First-principles data

## silver lead ruthenium oxide (AgPbRu$_{2}$O$_{7}$) (space group Imma), neutral missing O atom, oxygen chemical potential at its upper limit
r²SCAN results
formation enthalpy: 0.64 eV

## γ-dicalcium silicate (space group Pnma), P incorporated on the Si sublattice, in the growth environment that most promotes this defect
r2SCAN with HSE06 band edges results
formation energy with the Fermi level at midgap: -0.72 eV

## intermetallic Zr$_{2}$MnAg (space group P4/mmm)
r²SCAN results
total magnetic moment per atom: 0.51 Bohr magnetons per atom

## CuAgAl2C2O2Cl8 (space group P1), -0.75% uniaxial strain along [010]
rev-vdW-DF2 results
calculated lowest direct band-gap energy E$_{dir}$: 3.595 eV